Crystal, Symmetry, Method, Result
WMoC2, Pmm2, HSE06, conventional cell volume (4 atoms) 40.83 Å³
TaCo₂Al₅, I4/mmm, PBEsol, cell volume (16 atoms) 215.3 Å³